Calculated properties

Task: estimate the the study of adsorption in HSE06 (starting from r2SCAN's structures) result for the (10$\bar{1}$0) facet of Zr$_{5}$GeSb$_{3}$ (P6$_{3}$/mcm, no. 193).
Answer: adsorption energy of O by HSE06 -2.252 eV

Q: What does the study of adsorption in HSE06 (starting from r2SCAN's structures) give for the (100) facet of rock-salt ThN (Fm$\bar{3}$m, no. 225)?
A: The adsorption energy of O by HSE06 is -1.378 eV.